With PBEsol+DMFT, we obtain for Nb2Mo3N5 (P-6m2) an electronic heat capacity coefficient γ of 12.07 mJ/(mol K²). With PBEsol+DMFT, we obtain for ZrV2S4Se2 (P-3m1) ((0001) plane strained biaxially by -1.5%) an electronic heat capacity coefficient γ of 43.569 mJ/(mol K²). With PBEsol+DMFT, we obtain for Fe3As (P63/mmc) an electronic heat capacity coefficient γ of 146.20 mJ/(mol K²). Calculations on TiCoGe (P-62m) (-1.2% uniaxial strain along [11-20]) with PBEsol+DMFT yield an electronic heat capacity coefficient γ of 8.289 mJ/(mol K²). With PBEsol+DMFT, we obtain for RuBiSb (P21/c) an electronic heat capacity coefficient γ of 0.726 mJ/(mol K²). With PBEsol+DMFT, we obtain for TiCoAl2 (R-3m) an electronic heat capacity coefficient γ of 18.508 mJ/(mol K²). With PBEsol+DMFT, we obtain for LaZrCo2Ge2 (P-3m1) an electronic heat capacity coefficient γ of 12.288 mJ/(mol K²). With PBEsol+DMFT, we obtain for HfNbCS (P-6m2) an electronic heat capacity coefficient γ of 3.436 mJ/(mol K²).